With LDA, we obtain for Ag1 Cd2 Ga1 S4 (I-42m) a volume of the conventional unit cell (16 atoms) of 358.3 Å³ and a volume per atom of 22.39 Å³.
Calculations on I10 Pb7 S2 (Pm) with PBE yield a volume of the unit cell of 818.7 Å³, a number of formula units Z of 1 and a volume per atom of 43.09 Å³.
With r2SCAN+D3(BJ), we obtain for S1 Sb8 Se5 Te6 (Cm) a unit cell volume of 1180 Å³, a number of formula units Z of 2 and a volume per atom of 29.51 Å³.
Calculations on C3 Mo1 Nb1 Ti1 (C2) with PBEsol (remark: doubtful: it relaxed to a cell whose proportions differ from the given one's by over 8%) yield a cell volume V (Z = 2) of 123.8 Å³.
Calculations on Ba3 Mn1 S6 Y1 (R-3c) with r2SCAN+rVV10 yield a volume of the conventional unit cell (hexagonal axes) of 1682 Å³ and a number of formula units Z of 6.
With r2SCAN+U, we obtain for double perovskite NiMnIn2O6 a cell volume (20 atoms) of 208.2 Å³.
Calculations on WZ InP with PBEsol yield a unit-cell volume of 101.2 Å³ and a number of formula units Z of 2.
With PET-MAD-S 1.6+D3(BJ) (machine-learned potential), we obtain for As1 Bi1 O4 (I4_1/a) a cell volume of 299.9 Å³ and a number of atoms in the cell of 24.